DFT results

Crystal & Symmetry & Functional & Energy of mixing from Sn and Ge in the Ia-3 structure [meV/atom] \\
\hline
ordered Sn0.5Ge0.5 & Iba2 & PET-OMAD-S (machine-learned potential) & 30.38 \\